Simulation summary

formula  space group  case  method  remark  result
Au6In5Bi  R32  +3% uniaxial strain along [1-100]  DFT-PBEsol  -  density of states N(E) averaged over approximately E_F ± 0.4 eV 0.372 states/eV per atom; energy relative to the unstrained structure 2.327 meV atom⁻¹; tension-positive uniaxial stress 1.321 GPa
ordered IrGa0.2Al0.8  P4/mmm  neutral aluminum-site vacancy (V_{Al}) (site 2 of 2), 40-atom supercell  DFT (LDA)  -  density of states N(E) averaged over approximately E_F ± 0.4 eV 0.174 states/eV per atom
La6PAs5  C2/m  +4.5% shear, axes [001] and [010]  hybrid DFT (HSE06)  -  density of states N(E) averaged over approximately E_F ± 0.4 eV 0.059 states/eV per atom
Fe2RhPd  P4/mmm  gold-for-palladium substitution (Au_{Pd}), site fraction 1/8  HSEsol  -  density of states N(E) averaged over approximately E_F ± 0.4 eV 0.363 states/eV per atom; net μ_spin per cell 0.000 μB; largest local spin magnetic moment μ_spin 3.631 μB
Ag7Cu  P-1  neutral antisite copper on the silver sublattice (Cu_{Ag}) (site 1 of 4), 24-atom supercell  hybrid DFT (HSE06)  doubtful: the k-mesh, or the interpolation on it, may be too coarse  density of states N(E) averaged over approximately E_F ± 0.4 eV 0.209 states/eV per atom
RhGa4Al  I4/mcm  tin-for-aluminum substitution (Sn_{Al}), site fraction 1/4  DFT (LDA)  -  density of states N(E) averaged over approximately E_F ± 0.4 eV 0.357 states/eV per atom
SrAg2Al5  Immm  Cu substituting for Ag, 1 in 8  vdW-DF-cx  -  density of states N(E) averaged over approximately E_F ± 0.4 eV 0.295 states/eV per atom
niobium disulphide  P-6m2  +3% shear, axes [11-20] and [1-100]  vdW-DF  -  density of states N(E) averaged over approximately E_F ± 0.4 eV 0.717 states/eV per atom
Ta4FePt  P4/mcc  neutral iron-site vacancy (V_{Fe}), 24-atom supercell  rev-vdW-DF2  -  density of states N(E) averaged over approximately E_F ± 0.4 eV 0.990 states/eV per atom
Sc3RhAu2  P4/mmm  neutral antisite gold on the rhodium sublattice (Au_{Rh}), 24-atom supercell  r²SCAN+rVV10  -  density of states N(E) averaged over approximately E_F ± 0.4 eV 0.638 states/eV per atom
Y8Pt3PSe4  R-3m  -  r²SCAN-L  -  density of states N(E) averaged over approximately E_F ± 0.4 eV 0.652 states/eV per atom
PtIrNiSi3  Pm  -  hybrid DFT (HSE06)  -  density of states N(E) averaged over approximately E_F ± 0.4 eV 0.141 states/eV per atom
PdTa2Te6  C2/m  neutral tantalum-site vacancy (V_{Ta}), 27-atom supercell  SCAN+rVV10  -  density of states N(E) averaged over approximately E_F ± 0.4 eV 0.402 states/eV per atom
Zr2Ti2Se5Te3  P1  neutral zirconium-site vacancy (V_{Zr}) (next to 4 Se and 2 Te), 36-atom supercell  HSE12s  -  density of states N(E) averaged over approximately E_F ± 0.4 eV 0.233 states/eV per atom
Fe2Pt3Ni3  I4122  neutral antisite iron on the platinum sublattice (Fe_{Pt}) (next to 4 Fe, 4 Ni and 4 Pt), 32-atom supercell  hybrid DFT (HSE06)  -  density of states N(E) averaged over approximately E_F ± 0.4 eV 0.250 states/eV per atom; spin polarization near E_F -31.82 %; net μ_spin per cell 46.38 μB; largest local spin magnetic moment μ_spin 3.639 μB
Ti5Ge2Si  Fmmm  neutral antisite silicon on the germanium sublattice (Si_{Ge}), 32-atom supercell  hybrid DFT (HSE06)  -  density of states N(E) averaged over approximately E_F ± 0.4 eV 0.770 states/eV per atom